{"formula": "Ti4MnC5", "sg": "I4/m, tetragonal", "xc": "r²SCAN", "total spin moment per formula unit [μB]": 0.00}
{"formula": "LuZrSb", "sg": "I4/mmm, tetragonal", "xc": "r²SCAN+rVV10", "magnetic moment [μB/formula unit]": 0.00}
{"formula": "SnSi9", "sg": "I-4m2, tetragonal", "xc": "r²SCAN+rVV10", "magnetic moment [μB/formula unit]": 0.00}
{"formula": "NbAsP", "sg": "C2/m, monoclinic", "xc": "r²SCAN", "total moment μ_tot [μB per formula unit]": 0.00}
{"formula": "Rh4GaGe3", "sg": "R3, rhombohedral", "xc": "r²SCAN+rVV10", "net magnetic moment [μB/formula unit]": 0.00}
{"formula": "MnGe", "sg": "Pm-3m", "xc": "r²SCAN+SOC", "remark": "another spin order may be lower", "magnetic moment [μB/formula unit]": 3.95}
{"formula": "BeCdSn2As4", "sg": "I-4, tetragonal", "xc": "r²SCAN+rVV10", "net moment [μB/formula unit]": 0.00}
{"formula": "GeIBr", "sg": "Pmmn, orthorhombic", "xc": "r²SCAN+D4", "magnetic moment per formula unit [μB]": 0.00}
{"formula": "FeCo8Ir3B4", "sg": "Pm", "xc": "r²SCAN", "total moment μ_tot [μB per formula unit]": 16.07}
{"formula": "Y2ThC2Br2", "sg": "R-3m, rhombohedral", "xc": "HSE06+D3", "net magnetic moment [μB/formula unit]": 0.00}
{"formula": "Sr2CaCd3Sb4", "sg": "I-42d, tetragonal", "xc": "r²SCAN", "magnetic moment [μB/formula unit]": 0.00}
{"formula": "Li4Mn5O10", "sg": "P-1, triclinic", "xc": "r²SCAN+U", "magnetic moment [μB per formula unit]": 0.00}
{"formula": "Co3Ag2Cu3", "sg": "P3m1, trigonal", "xc": "LDA", "remark": "another spin order may be lower", "total magnetic moment per formula unit [μB]": 4.75}
{"formula": "Cs12K3Au4", "sg": "Im-3m, cubic", "xc": "r²SCAN", "magnetic moment [μB per formula unit]": 0.00}
{"formula": "Co4NiIn5", "sg": "P4/mmm", "xc": "PBEsol", "remark": "other calculations of this phase find no net moment", "total magnetic moment [μB/formula unit]": 1.81}
{"formula": "Mg4NiSTe4", "sg": "I-4, tetragonal", "xc": "PBEsol", "remark": "another spin order may be lower", "magnetic moment [μB/formula unit]": 2.00}
{"formula": "Ru3AgNi2", "sg": "P3m1, trigonal", "xc": "BEEF-vdW", "remark": "another spin order may be lower", "net magnetic moment per f.u. [μB]": 0.78}
{"formula": "Ca3Mg8Rh4", "sg": "Fm-3m, cubic", "xc": "r²SCAN", "total spin moment per formula unit [μB]": 0.00}
{"formula": "CoRuAg", "sg": "I4mm, tetragonal", "xc": "r²SCAN", "remark": "another spin order may be lower", "total magnetic moment [μB/formula unit]": 2.33}
{"formula": "HoNb21O54", "sg": "P2, monoclinic", "xc": "r²SCAN", "remark": "4f moments left out", "magnetic moment [μB per formula unit]": 0.00}
{"formula": "TiMnRu2", "sg": "P4/mmm, tetragonal", "xc": "r²SCAN", "remark": "other calculations of this phase find no net moment", "total magnetic moment per formula unit [μB]": 3.28}
{"formula": "Ca2ScRuO6", "sg": "C2/m, monoclinic", "xc": "vdW-DF-C09", "remark": "another spin order may be lower", "total magnetic moment per formula unit [μB]": 2.56}
{"formula": "NOF", "sg": "P212121, orthorhombic", "xc": "HSE06+D3", "total magnetic moment [μB per formula unit]": 0.00}
{"formula": "Na2SnGeI3Br3", "sg": "R3, rhombohedral", "xc": "r²SCAN+rVV10", "total spin moment [μB/formula unit]": 0.00}
{"formula": "ZrPtGa", "sg": "P-62c, hexagonal", "xc": "r²SCAN", "net moment [μB/formula unit]": 0.00}
{"formula": "MgTa2O6", "sg": "P321, trigonal", "xc": "HSE06", "magnetic moment [μB/formula unit]": 0.00}
{"formula": "Cs5V2Se6", "sg": "C2/m, monoclinic", "xc": "PBEsol", "remark": "the magnetic order is undecided", "magnetic moment [μB/formula unit]": 1.00}
{"formula": "Ti2MoZn", "sg": "P4/mmm, tetragonal", "xc": "r²SCAN+rVV10", "total magnetic moment per formula unit [μB]": 0.00}
{"formula": "Ag3BS3", "sg": "R3c, rhombohedral", "xc": "r²SCAN", "magnetic moment [μB per formula unit]": 0.00}
{"formula": "tulameenite (FePt2Cu)", "xc": "PBEsol", "remark": "other calculations of this phase find no net moment", "magnetic moment [μB per formula unit]": 3.96}
{"formula": "Rb5OsO6", "sg": "C2/m, monoclinic", "xc": "r²SCAN", "net moment per formula unit [μB]": 1.00}
{"formula": "BaCaNH", "sg": "R-3m, rhombohedral", "xc": "r²SCAN+rVV10", "total spin moment [μB per formula unit]": 0.00}